Simulation summary

formula; space group; functional; result
trigonal magnesium zinc selenide (MgZnSe₂); P3m1, trigonal; PET-MAD-S 1.6 (machine-learned potential); "unit-cell volume 98.18 Å³; number of atoms in the cell 4; volume per atom 24.55 Å³"
tetragonal HgCs₂SiSe₄; I-42m, tetragonal; PET-OMat-S (machine-learned potential); unit cell volume (Z = 2) 547.6 Å³
orthorhombic Al₄PAs₃; Pmm2, orthorhombic; r2SCAN+D3(BJ); "volume of the unit cell 176.3 Å³; number of formula units Z 1"
alpha-Ti; P6₃/mmc, hexagonal; BEEF-vdW; "unit cell volume (2 atoms) 34.61 Å³; volume per atom 17.31 Å³"
monoclinic Mg-Gd-Co compound Mg₃Gd₂Co₂; C2/m, monoclinic; MACE-MPA-0 (machine-learned potential); "unit-cell volume 296.4 Å³; number of atoms in the cell 14"
orthorhombic hafnium zirconium niobium nitride (Hf₂ZrNbN₄); Cmmm, orthorhombic; PET-OMat-S (machine-learned potential); "unit cell volume 185.6 Å³; number of atoms in the cell 16"
rhombohedral barium tungsten oxide (Ba₃WO₆); R-3, rhombohedral; DFT (r2SCAN); unit cell volume (hexagonal axes, Z = 3) 509.1 Å³
trigonal GaIn₃Se₂S₂; P3m1, trigonal; DFT-LDA; "volume of the unit cell 203.1 Å³; number of formula units Z 1"